Calculated properties

K3Ge(OH)S3·H2O in P-1, substitutional Co impurity at the Ge site (Co_Ge), assuming phase equilibrium with the bulk decomposition products; r²SCAN with HSE06 band edges; formation energy with Fermi level at valence band top (charge +2): 2.05 eV; formation energy with Fermi level at valence band top (charge +1): 1.29 eV; formation energy with Fermi level at valence band top (charge 0): 1.97 eV; formation energy with Fermi level at valence band top (charge -1): 3.78 eV; formation energy with Fermi level at valence band top (charge -2): 6.91 eV; formation energy with Fermi level at valence band top (charge -3): 11.39 eV
ordered Mg0.5Cd0.5SiP2 in I-4, substitutional As impurity at the Si site (As_Si), defect at 2d (0, 0.5, 0.75), synthesis conditions under which it forms most readily; r²SCAN with HSE06 band edges; formation energy with Fermi level at valence band top (charge +1): 0.04 eV; formation energy with Fermi level at valence band top (charge 0): 1.65 eV; formation energy with Fermi level at valence band top (charge -1): 3.64 eV
Ag2HgGeTe2S2 in C2, missing Te atom (V_Te), optimal growth conditions for forming the defect; r²SCAN+rVV10 with HSE06 band edges; formation energy with Fermi level at valence band top (charge +2): 0.80 eV; formation energy with Fermi level at valence band top (charge 0): 1.36 eV
Li2HfF6 in P-31m, substitutional Mg impurity at the Li site (Mg_Li), optimal growth conditions for forming the defect; r²SCAN with HSE06 band edges (remark: further charges may be stable); formation energy with Fermi level at valence band top (charge +1): -6.96 eV; formation energy with Fermi level at valence band top (charge 0): 0.89 eV
Lu2Ti4O11 in C2/c, Ti self-interstitial (Ti_i), optimal growth conditions for forming the defect; r²SCAN with HSE06 band edges (remark: further charges may be stable); formation energy with Fermi level at valence band top (charge +4): -13.09 eV; formation energy with Fermi level at valence band top (charge +3): -9.72 eV; formation energy with Fermi level at valence band top (charge +2): -6.11 eV; formation energy with Fermi level at valence band top (charge +1): -1.81 eV; formation energy with Fermi level at valence band top (charge 0): 2.20 eV; formation energy with Fermi level at valence band top (charge -1): 6.34 eV
C16H8F4N2S2 in P21/c, missing C atom (V_C), 4e site (0.02, 0.03, 0.34), in equilibrium with the decomposition products of the host; r²SCAN+rVV10 with HSE06 band edges; formation energy with Fermi level at valence band top (charge 0): 0.54 eV
ordered Cu3Ta0.5Nb0.5Se4 in F-43m, substitutional W impurity at the Ta site (W_Ta), optimal growth conditions for forming the defect; r²SCAN with HSE06 band edges (remark: further charges may be stable); formation energy with Fermi level at valence band top (charge +1): -0.85 eV; formation energy with Fermi level at valence band top (charge -1): 2.89 eV
Cd2P6O17 in P21/c, substitutional Cl impurity at the O site (Cl_O), 4e position (0.45, 0.64, 0.58), grown under conditions most conducive to this defect; r²SCAN with HSE06 band edges (remark: By its imaginary polar vibration the perfect crystal would distort at 0 K, and these numbers are for the undistorted form); formation energy with Fermi level at valence band top (charge +1): -2.20 eV; formation energy with Fermi level at valence band top (charge 0): 2.04 eV; formation energy with Fermi level at valence band top (charge -1): 5.48 eV
Ba2LaSbO6 in R-3, Sb vacancy, in the growth that favours it most; r²SCAN with HSE06 band edges (remark: further charges may be stable); formation energy with Fermi level at valence band top (charge +3): 1.59 eV; formation energy with Fermi level at valence band top (charge +2): 2.86 eV; formation energy with Fermi level at valence band top (charge +1): 4.47 eV; formation energy with Fermi level at valence band top (charge 0): 6.51 eV; formation energy with Fermi level at valence band top (charge -1): 8.54 eV; formation energy with Fermi level at valence band top (charge -2): 11.14 eV
K2Zn(H2P2O7)2·2H2O in P-1, O self-interstitial (O_i), optimal growth conditions for forming the defect; r²SCAN with HSE06 band edges; formation energy with Fermi level at valence band top (charge +2): 0.45 eV; formation energy with Fermi level at valence band top (charge +1): 1.35 eV; formation energy with Fermi level at valence band top (charge 0): 3.23 eV; formation energy with Fermi level at valence band top (charge -1): 6.13 eV; formation energy with Fermi level at valence band top (charge -2): 9.45 eV
Ba2ZnN2 in I4/mmm, K on Ba's site, in the growth that favours it most; r²SCAN with HSE06 band edges (remark: further charges may be stable); formation energy with Fermi level at valence band top (charge -1): 2.22 eV
CuAlP2Se6 in R3, substitutional Cl impurity at the Se site (Cl_Se), 9b site (0.01, 0.35, 0.15), under growth conditions most favorable to the defect; r²SCAN+rVV10 with HSE06 band edges; formation energy with Fermi level at valence band top (charge +1): 0.31 eV; formation energy with Fermi level at valence band top (charge -1): 2.19 eV
SrGa2As2 in P2/m, substitutional N impurity at the As site (N_As), 2n site at (0.24, 0.5, 0.02), growth conditions most favorable to the defect; r²SCAN with HSE06 band edges; formation energy with Fermi level at valence band top (charge 0): 1.71 eV; formation energy with Fermi level at valence band top (charge -1): 2.77 eV; formation energy with Fermi level at valence band top (charge -2): 3.60 eV
K8At5Br3 in R-3m, substitutional Sr impurity at the K site (Sr_K), growth environment most conducive to this defect, lattice site 6c (0, 0, 0.26); r²SCAN+rVV10 with HSE06 band edges; formation energy with Fermi level at valence band top (charge +1): -3.37 eV; formation energy with Fermi level at valence band top (charge 0): 0.49 eV
WSeS in P-3m1, missing Se atom (V_Se), optimal growth conditions for forming the defect; r²SCAN+rVV10 with HSE06 band edges; formation energy with Fermi level at valence band top (charge 0): 1.95 eV; formation energy with Fermi level at valence band top (charge -1): 3.00 eV; formation energy with Fermi level at valence band top (charge -2): 4.64 eV
CaGeSiO5 in C2/c, substitutional Li impurity at the Ca site (Li_Ca), optimal growth conditions for forming the defect; r²SCAN with HSE06 band edges (remark: further charges may be stable); formation energy with Fermi level at valence band top (charge +1): 2.62 eV; formation energy with Fermi level at valence band top (charge 0): 1.63 eV; formation energy with Fermi level at valence band top (charge -1): 3.17 eV
GaAl3O6 in P-1, interstitial Ga, in the growth that favours it most; r²SCAN with HSE06 band edges (remark: further charges may be stable); formation energy with Fermi level at valence band top (charge +3): -4.31 eV; formation energy with Fermi level at valence band top (charge +1): 2.93 eV
TiSnO3 in P21/m, O vacancy, site 2e at 0.81 0.25 0.33, in the growth that favours it most; r²SCAN+rVV10 with HSE06 band edges; formation energy with Fermi level at valence band top (charge +2): -0.95 eV; formation energy with Fermi level at valence band top (charge +1): 0.47 eV; formation energy with Fermi level at valence band top (charge 0): 2.30 eV; formation energy with Fermi level at valence band top (charge -1): 4.46 eV; formation energy with Fermi level at valence band top (charge -2): 7.29 eV
CdBeS2 in Pna21, missing S atom (V_S), at (0.11, 0.15, 0.59) on Wyckoff site 4a, growth optimized to form this defect; r²SCAN with HSE06 band edges (remark: further charges may be stable); formation energy with Fermi level at valence band top (charge +2): -1.45 eV; formation energy with Fermi level at valence band top (charge +1): 0.28 eV; formation energy with Fermi level at valence band top (charge 0): 1.61 eV; formation energy with Fermi level at valence band top (charge -1): 5.30 eV; formation energy with Fermi level at valence band top (charge -2): 8.80 eV
ordered Ga0.25Al0.75As in P-43m, As antisite on the Ga site (As_Ga), optimal growth conditions for forming the defect; r²SCAN with HSE06 band edges; formation energy with Fermi level at valence band top (charge +2): 0.01 eV; formation energy with Fermi level at valence band top (charge +1): 0.53 eV; formation energy with Fermi level at valence band top (charge 0): 1.51 eV; formation energy with Fermi level at valence band top (charge -1): 3.63 eV; formation energy with Fermi level at valence band top (charge -2): 5.68 eV
Ca2BiF in P21/c, substitutional O impurity at the Bi site (O_Bi), optimal growth conditions for forming the defect; r²SCAN+rVV10 with HSE06 band edges; formation energy with Fermi level at valence band top (charge +1): 1.59 eV; formation energy with Fermi level at valence band top (charge 0): 2.59 eV; formation energy with Fermi level at valence band top (charge -1): 3.72 eV; formation energy with Fermi level at valence band top (charge -2): 5.47 eV; formation energy with Fermi level at valence band top (charge -3): 7.67 eV
Ag2GeTeS2 in Imm2, S antisite on the Te site (S_Te), optimal growth conditions for forming the defect; r²SCAN+rVV10 with HSE06 band edges; formation energy with Fermi level at valence band top (charge 0): 0.20 eV; formation energy with Fermi level at valence band top (charge -1): 1.62 eV
KCu3Te2 in C2/m, substitutional Zn impurity at the Cu site (Zn_Cu), 4i, frac. coords. 0.09 0 0.41, growth conditions minimizing the defect's E_form; r²SCAN with HSE06 band edges; formation energy with Fermi level at valence band top (charge +1): 0.49 eV; formation energy with Fermi level at valence band top (charge 0): 1.22 eV; formation energy with Fermi level at valence band top (charge -1): 2.06 eV
InAsS3 in Pnma, interstitial S, in the growth that favours it most; r²SCAN+rVV10 with HSE06 band edges (remark: further charges may be stable); formation energy with Fermi level at valence band top (charge +4): -1.79 eV; formation energy with Fermi level at valence band top (charge +3): -1.21 eV; formation energy with Fermi level at valence band top (charge +2): -0.91 eV; formation energy with Fermi level at valence band top (charge +1): 0.12 eV; formation energy with Fermi level at valence band top (charge 0): 0.81 eV; formation energy with Fermi level at valence band top (charge -1): 2.99 eV
Ba2GeSb4S10 in P42/mbc, Sb antisite on the Ge site (Sb_Ge), optimal growth conditions for forming the defect; r²SCAN+rVV10 with HSE06 band edges; formation energy with Fermi level at valence band top (charge +1): -0.20 eV; formation energy with Fermi level at valence band top (charge 0): 1.13 eV; formation energy with Fermi level at valence band top (charge -1): 2.18 eV
Sr2ScGaO5 in Ima2, substitutional Ni impurity at the Sc site (Ni_Sc), optimal growth conditions for forming the defect; r²SCAN with HSE06 band edges; formation energy with Fermi level at valence band top (charge +1): -0.69 eV; formation energy with Fermi level at valence band top (charge 0): 0.14 eV; formation energy with Fermi level at valence band top (charge -1): 2.23 eV
CaTa2O(P4O13)(P2O7) in C2/m, Ta antisite on the Ca site (Ta_Ca), optimal growth conditions for forming the defect; r²SCAN with HSE06 band edges (remark: further charges may be stable); formation energy with Fermi level at valence band top (charge +3): -9.29 eV; formation energy with Fermi level at valence band top (charge +2): -5.97 eV
monoclinic GaAlO3 in C2/m, Cr on Ga's site, in the growth that favours it most; r²SCAN with HSE06 band edges; formation energy with Fermi level at valence band top (charge +3): -2.42 eV; formation energy with Fermi level at valence band top (charge +2): -2.25 eV; formation energy with Fermi level at valence band top (charge +1): -1.25 eV; formation energy with Fermi level at valence band top (charge 0): 1.59 eV; formation energy with Fermi level at valence band top (charge -1): 6.18 eV
scheelite-type SrZnF4, F self-interstitial (F_i), optimal growth conditions for forming the defect; r²SCAN with HSE06 band edges (remark: further charges may be stable); formation energy with Fermi level at valence band top (charge +1): 0.93 eV; formation energy with Fermi level at valence band top (charge 0): 0.34 eV; formation energy with Fermi level at valence band top (charge -1): 3.18 eV
Ho2Si4CN6 in P21/c, N antisite on the Si site (N_Si), 4e position (0.5, 0.52, 0.25), grown under conditions most conducive to this defect; r²SCAN with HSE06 band edges (remark: further charges may be stable); formation energy with Fermi level at valence band top (charge +1): 6.32 eV; formation energy with Fermi level at valence band top (charge 0): 8.57 eV; formation energy with Fermi level at valence band top (charge -1): 11.04 eV
ZnSnAsP in I212121, substitutional C impurity at the P site (C_P), optimal growth conditions for forming the defect; r²SCAN with HSE06 band edges; formation energy with Fermi level at valence band top (charge 0): 2.95 eV; formation energy with Fermi level at valence band top (charge -1): 2.97 eV
Cu2HgSiS4 in Pmn21, substitutional F impurity at the S site (F_S), 4b site (0.22, 0.84, 0.14), under growth conditions most favorable to the defect; r²SCAN with HSE06 band edges; formation energy with Fermi level at valence band top (charge +1): 0.37 eV; formation energy with Fermi level at valence band top (charge -1): 3.20 eV